First-principles data

[PBE+D3(BJ)] Na2Sb2TeSe3 (space group Pm): unit cell volume = 214.1 Å³, number of formula units Z = 1
[PET-OMAD-S (machine-learned potential)] InAl₇N₈ (space group Cm): unit cell volume = 353.6 Å³, number of formula units Z = 2
[DFT (r2SCAN)] Lu₂CrAlO₆ (space group P4/mmm) (remark: not the ground state): conventional cell volume = 102.5 Å³, number of atoms in the cell = 10
[hybrid DFT (HSE06)] LuGaN₂ (space group Pna2₁): volume of the unit cell (Z = 4) = 221.0 Å³
[BEEF-vdW] Cs₂SnBr₄I₂ (space group I4/mmm): cell volume V (18 atoms) = 791.9 Å³
[DFT (r2SCAN)] In₃As₂Sb (space group P3m1): unit cell volume = 184.2 Å³, number of formula units Z = 1
[r2SCAN+SOC] V₅Au (space group Cmmm): conventional cell volume = 165.5 Å³, number of formula units Z = 2
[DFT (r2SCAN)] Lu₂₀Pa₃HfZrAl₁₅C₃₂ (space group Cm): conventional cell volume = 1977 Å³, number of atoms in the cell = 144